First-principles data

crystal  symmetry  method  result
Sr6IrPd  C2/m  r²SCAN+rVV10  distance to the convex hull 36 meV/atom; cohesive energy 3.19 eV atom⁻¹; electronic density of states at the Fermi level N(EF) 0.54 per eV per atom; γ_band 10.24 mJ/(mol K²); density 4.11 g/cm3; formation energy E_f calculated with spin–orbit coupling (SOC) -0.207 eV atom⁻¹
MgScIrRh  F-43m  r²SCAN  softest optical mode frequency at q = 0 (negative if unstable) 149.9 1/cm; mean coefficient of linear thermal expansion at room temperature 9.061 ppm/K; average Grüneisen parameter at room temperature 1.708; isobaric heat capacity Cp at room temperature 94.36 J/(mol K); S at 298.15 K 122.88 J/(mol K)
Ga2AsSb  Pmm2  GGA-PBEsol  softest optical mode frequency at q = 0 (negative if unstable) 42.97 1/cm; mean coefficient of linear thermal expansion at room temperature 6.026 ppm/K; average Grüneisen parameter at room temperature 0.693; isobaric heat capacity Cp at room temperature 94.60 J/(mol K); S at 298.15 K 145.84 J/(mol K)
TiSn2S2Te2Se2  C2/m  PBEsol+DMFT  γ 7.452 mJ/(mol K²)